Q: What does PBEsol+D3 give for Li2HgSiS3Se (space group Cm)?
A: The mean atomic volume is 20.5 A^3/atom.

Task: estimate the r²SCAN+rVV10 result for PoCl (space group C2/m, No. 12).
Answer: mean atomic volume 30.6 A^3/atom

Q: What does r²SCAN give for Y6Al7 (space group R-3m, No. 166)?
A: The mean atomic volume is 22.5 A^3/atom.

Q: What does r²SCAN give for In2Al4P3Sb3 (space group P3m1, No. 156) (-1% biaxial strain in the (11-20) plane)?
A: The mean atomic volume is 26.2 A^3/atom.